| Formula | Method | Remark | Result |
|---|---|---|---|
| monoclinic K2PaF7 (11-1) grown on tetragonal Cu2WS4 (001) | r2SCAN+rVV10 with HSE06 band edges | - | valence band step from Cu2WS4 to K2PaF7 -3.06 eV; conduction band step from Cu2WS4 to K2PaF7 0.56 eV |
| P63mc BeO(10-10) on F-43m SiC(100), fit 2 | r2SCAN+rVV10 with HSE06 band edges | - | valence band step from SiC to BeO -3.82 eV; conduction band step from SiC to BeO 3.55 eV |
| tetragonal CuInS2 (101) grown on tetragonal AgGaS2 (101) | r2SCAN+rVV10 with dielectric-dependent hybrid r2SCAN band edges | not checked against measurements | valence band step from AgGaS2 to CuInS2 0.84 eV; conduction band step from AgGaS2 to CuInS2 -0.65 eV |
| trigonal BaMg2P2 (0001) grown on monoclinic ScAl3N4 (010) [wurtzite (11-20)] | r2SCAN+rVV10 with HSE06 band edges | - | valence band step from ScAl3N4 to BaMg2P2 1.24 eV; conduction band step from ScAl3N4 to BaMg2P2 -2.05 eV |